DFT results

1. CoRh2Al8 [Immm]: r²SCAN Co 3d partial density of states at the Fermi level per eV per Co atom 0.65, Rh 4d partial density of states at the Fermi level per eV per Rh atom 0.19, Al 3p partial density of states at the Fermi level per eV per Al atom 0.17
2. YCu2Ge [Cmcm]: r²SCAN Y 4d orbital occupancy per atom 2.3, yttrium 4d band centre (filled states only, Fermi level at zero) -2.35 eV, Cu 3d orbital occupancy per atom 9.7, copper 3d band centre (filled states only, Fermi level at zero) -3.01 eV, Ge 4s orbital occupancy per atom 1.4, germanium 4s band centre (filled states only, Fermi level at zero) -8.75 eV
3. Sc2MgGa2 [P4/mbm, No. 127]: r²SCAN one-dimensional r.m.s. amplitude of vibration of scandium atoms at 298 K 0.090 Å, one-dimensional r.m.s. amplitude of vibration of magnesium atoms at 298 K 0.103 Å, one-dimensional r.m.s. amplitude of vibration of gallium atoms at 298 K 0.085 Å
4. CsSrAlSe3 [Cmcm, No. 63]: r2SCAN+rVV10 mean atomic volume 33.4 A^3/atom
5. vertical ZrSSe/PtTe2 heterostructure of monolayers: r2SCAN+rVV10 (remark: unreliable, as it has next to no gap) areal binding energy 14.94 meV Å⁻², interlayer separation 3.515 Å, interface dipole potential step 0.399 eV
6. Rb2TiO3 [Cmcm, No. 63]: r²SCAN Ti NQCC (absolute value) 11.0 MHz, highest Ti NQR frequency 2.21 MHz
7. Ca(N3)2 [Fddd, No. 70], substitutional C impurity at the N site, site 16g at 0.12 0.12 0.5: r2SCAN with HSE06 band edges (remark: further charges may be stable) (0/-) CTL above the VBM 2.38 eV, (0/-) CTL below the CBM 2.39 eV
8. CoSn2 [Fm-3m], +1% biaxial strain in the (001) plane: r2SCAN+rVV10+SOC average DOS within approximately ±0.2 eV of the Fermi level 0.548 states/eV per atom, ⟨v_F⟩ 5.809 10⁵ m/s, E_strain 2.311 meV per atom, average in-plane stress (σ_xx + σ_yy)/2 (tensile > 0) 1.948 GPa
9. Sn3SbTe4 [I4/mmm]: r2SCAN+rVV10 ΔE_f -0.18 eV per atom
10. Pd3Se2 [R32]: r²SCAN λ_ep 0.25, proportion of the total e-ph coupling strength λ carried by the three lowest-lying branches 28 %, superconducting critical temperature T_c 0.00 K, T_c (anisotropic) 0.00 K, renormalized Sommerfeld coefficient γ_0(1 + λ_ep) 5.4 mJ/(K² mol of formula units), D(E_F) including both spins 0.37 per eV per atom
11. Cd2Ge2As3P [C2, No. 5]: r2SCAN+rVV10 electron band mass 0.05 m0
12. Fe5Al4 [I4/mmm, No. 139]: r²SCAN ΔE_f -0.17 eV per atom
13. Sr3In2(PO4)4(0 1 0) [P21/c, No. 14]: r²SCAN surface IP 6.59 eV
14. In6PoO12 [R-3, No. 148]: r2SCAN shifted to the HSE06 gap static refractive index n(0) 2.12, ε_∞ 4.51, refractive index at 589 nm 2.27, birefringence Δn at long wavelengths 0.045, birefringence at 589 nm 0.057, direct absorption onset at α = 1 μm⁻¹ 2.49 eV
15. P3121 BaZnO2 (01-12) on a F-43m LiAlSi (110) substrate: r2SCAN+rVV10 separation work 1.48 J/m^2, shortest nearest-neighbor distance across the interface 1.70 Å, interfacial dipole energy -1.08 eV
16. Si, Si self-interstitial: r²SCAN (2+/0) CTL above the VBM 0.44 eV, (0/-) CTL above the VBM 0.83 eV